DFT results

MgLaAgAu (R3m) | PET-MAD-S 1.6 (machine-learned potential) | lowest Γ-point phonon frequency excluding acoustic modes (imaginary reported as negative): 76.98 cm^-1
triclinic SrCa₃La₂Sb₂O₁₂ (P1, triclinic) | r2SCAN meta-GGA | bulk modulus K: 133 GPa
tetragonal Y₂MgCBi (P4/mmm, tetragonal) | r2SCAN meta-GGA | Y 4d PDOS at E_F (states/eV/Y atom): 0.63 | C 2p PDOS at E_F (states/eV/C atom): 0.11 | Bi 6s PDOS at E_F (states/eV/Bi atom): 0.020 | Bi 6p PDOS at E_F (states/eV/Bi atom): 0.064
monoclinic C₈H₉N₃O₃ (P2₁, monoclinic) | r²SCAN+rVV10 shifted to the HSE06 gap | calculated excess of the optical onset over the energy gap: 1.16 eV | E_onset (direct absorption, α = 10/μm): 4.30 eV | optical absorption coefficient for vertical transitions at a wavelength of 589 nm: 0.00 per μm | ideal solar conversion efficiency of a 0.5 micron thick PV cell without phonon-assisted absorption: 1.5 %
triclinic C₆H₁₁O₅N (P1, triclinic) | r²SCAN+rVV10 | C45: 0.3 GPa | C46: 0.8 GPa | C56: -0.2 GPa
monoclinic Y₄Au₂In₅ (P2/m, monoclinic) | r2SCAN meta-GGA | C11: 121 GPa | C12: 41.9 GPa | C13: 54.5 GPa | C22: 77.5 GPa | C23: 59.5 GPa | C33: 122 GPa
monoclinic Mg₂Pd₂Zn₃ (C2/m, monoclinic) | r2SCAN meta-GGA | ε_2 at 0.5 eV excluding the intraband (Drude) term: 74 | ε_2 at 0.75 eV excluding the intraband (Drude) term: 43 | ε_2 at 1 eV excluding the intraband (Drude) term: 27 | ε_2 at 1.25 eV excluding the intraband (Drude) term: 21 | ε_2 at 1.5 eV excluding the intraband (Drude) term: 15 | ε_2 at 2 eV excluding the intraband (Drude) term: 7.9
orthorhombic Y₂FeSn₄ (Amm2, orthorhombic) | r2SCAN meta-GGA | C11: 122 GPa | C12: 29.6 GPa | C13: 51.9 GPa | C22: 121 GPa | C23: 49.2 GPa | C33: 96.0 GPa
SmMnSi2 (Cmcm), (010) surface, ending in Si over Sm | r2SCAN meta-GGA | outward shift δz of outer Si atoms with respect to mid-slab: 0.04 Å
tetragonal RhTaO₄ (I4₁md, tetragonal) | r2SCAN meta-GGA | E_f: -2.18 eV/atom
tetragonal Ce₅Si₄ (P4₁2₁2, tetragonal) | r2SCAN meta-GGA | total magnetic moment per atom: 0.83 μB/atom
triclinic Ag₂AlSbSe₄ (P1, triclinic) | r²SCAN+rVV10 | E_above_hull: 86 meV/atom | E_coh per atom: 3.35 eV/atom | ρ_calc: 5.56 g/cm^3 | ΔH_f (incl. SOC): -0.381 eV/atom